We ran r²SCAN+U+rVV10 on molybdenum pentafluoride [Pbcm, orthorhombic] and found that its shortest Mo–F distance is 1.81 angstrom.
When Ba5In2Sb6 [Pbam, orthorhombic] is calculated with r²SCAN+rVV10, the shortest In–Sb distance is 2.87 angstrom, the shortest Sb–Sb bond length is 2.87 angstrom and the shortest Ba–Sb distance is 3.50 angstrom.
We ran r²SCAN+rVV10 on copper selenite [P21/m, monoclinic] and found that its shortest Se–O distance is 1.70 angstrom and its shortest Cu–O distance is 1.92 angstrom.
When Ni15ZnAl4 [P4/mmm, tetragonal] is calculated with r2SCAN, the shortest Ni–Al distance is 2.49 angstrom, the shortest Ni–Ni bond length is 2.49 angstrom and the shortest Ni–Zn distance is 2.49 angstrom.